Simulation summary

According to DFT (r2SCAN), MoRh6Zn5 in Cmmm has a mean interband ε″ (800–2500 nm) of 38.

At the r²SCAN+rVV10 level, C24H24CoN6O4 in P-1 shows a hull distance of 187 meV per atom, a crystal binding energy relative to isolated atoms of 5.02 eV per atom and a mass per unit volume of 1.69 g/cm3.

According to DFT (PBEsol), CuCaP2O7 in P21/c has an ε(0) of 8.9. In experiments on it, the static permittivity is 7.33 (ceramic, microwave frequency).

According to r²SCAN+rVV10, BaSeS in Cmcm has a monolayer electron affinity χ of 3.25 eV, a layer thickness between outermost atomic planes of 6.93 angstrom, a layer-to-layer distance in the crystal of 9.51 angstrom and a shortest interlayer contact distance d_min of 3.37 angstrom.

According to DFT (r2SCAN), MgRh2Ga2 in P4/mbm has a hyperbolic bandwidth of 0.00 eV and a mean interband ε″ (800–2500 nm) of 19.

At the DFT (PBEsol) level, wurtzite CdO in P63mc (+4.5% biaxial strain in the (10-10) plane, other dimensions held) shows a minimum optical phonon frequency ω_min at the Γ point (imaginary modes negative) of 60.42 1/cm.

According to DFT (r2SCAN), In3CuY2 in Cm has a zz component of the Cu electric-field-gradient tensor in its principal axis system of 1.10 ×10²¹ V/m², an EFG asymmetry (Cu) of 0.46, an absolute value of the nuclear quadrupole coupling constant of copper of 5.83 MHz and a highest-frequency Cu NQR line of 3.02 MHz.

According to r²SCAN+rVV10, CsBiCl14 in P1 has a second-order elastic constant C44 of 1.4 GPa, a second-order elastic constant C55 of 2.6 GPa, a second-order elastic constant C66 of 3.0 GPa, a second-order elastic constant C14 of -0.5 GPa, a second-order elastic constant C15 of 1.6 GPa and a second-order elastic constant C16 of -0.3 GPa.

According to DFT (r2SCAN), SnNbScC in P63mc has a distance between the nearest niobium and carbon atoms of 2.21 angstrom, a distance between the nearest scandium and carbon atoms of 2.26 angstrom and a distance between the nearest niobium and tin atoms of 2.99 angstrom.

At the DFT (r2SCAN) level, Pd7Tb3P4 in C2/m shows a ⟨q_Bader⟩(Tb) of 1.69 e, a ⟨q_Bader⟩(Pd) of -0.33 e and a ⟨q_Bader⟩(P) of -0.69 e.

According to BEEF-vdW, MoPt2-type Pt2V has a spin contribution to the V magnetic moment of 0.00 μB.

According to DFT (PBEsol), Mo2Ta3 in I4/mmm has a B0 of 237 GPa.